DFT results

Formula  Space group  Functional  Remark  Result
monoclinic I8RbTaTl2  P2/m  r²SCAN+rVV10  -  convex hull distance ΔE_hull 57 meV atom⁻¹; cohesive energy Ec 2.87 eV/atom; volumetric mass density 5.51 g/cm^3; ΔHf (incl. SOC) -0.710 eV/atom
TbHoN2  R-3m  DFT (r2SCAN)  4f levels left out  convex hull distance ΔE_hull 3 meV atom⁻¹; volumetric mass density 10 g/cm^3
CoSb2O6  P42/mnm  r²SCAN+U  -  convex hull distance ΔE_hull 0.0 meV atom⁻¹; volumetric mass density 6.50 g/cm^3; ΔHf (incl. SOC) -1.626 eV/atom
monoclinic MnO6Sr2Ta  C2/m  r²SCAN+U  -  convex hull distance ΔE_hull 0.0 meV atom⁻¹; volumetric mass density 6.73 g/cm^3; ΔHf (incl. SOC) -3.091 eV/atom